DFT results

DFT-r2SCAN gives Os2VGa in I4/mmm a magnetic moment of 0.0 μB per atom. r2SCAN+rVV10 gives AgHgTeBr in Pbam a magnetic moment of 0.0 μB per atom. optB86b-vdW gives SnGe2As3 in Cm a magnetic moment of 0.0 μB per atom. r2SCAN+rVV10 gives Ta11W3Pd2Se2 in P4mm a magnetic moment of 0.0 μB per atom. DFT-r2SCAN predicts that CaB2O3F2 in C2 has a magnetic moment of 0.0 μB per atom. DFT-HSE06 gives yttrium platinum antimonide (YPtSb) in F-43m a magnetic moment of 0.0 μB per atom. DFT-r2SCAN gives HfNiP in P63/mmc a magnetic moment of 0.0 μB per atom. DFT-r2SCAN gives NaLi4CuN2 in Immm a magnetic moment of 0.0 μB per atom. DFT-PBE predicts that Gd2SiS in R-3m has a magnetic moment of 0.0 μB per atom. optB86b-vdW gives TlSnF7 in R3 a magnetic moment of 0.0 μB per atom. DFT-r2SCAN predicts that HfCd2B in P-3m1 has a magnetic moment of 0.0 μB per atom. DFT-r2SCAN gives BaTaMoP2 in I-4m2 a magnetic moment of 0.0 μB per atom. PBE0 gives CaAuCl3 in P2/m a magnetic moment of 0.0 μB per atom. DFT-PBE gives K2AgF4 in Cmce a magnetic moment of 0.1 μB per atom. r2SCAN+rVV10 predicts that CsBi2CdO6 in P-1 has a magnetic moment of 0.0 μB per atom. r2SCAN+rVV10 gives potassium hexabromoplatinate (K2PtBr6) in R-3 a magnetic moment of 0.0 μB per atom.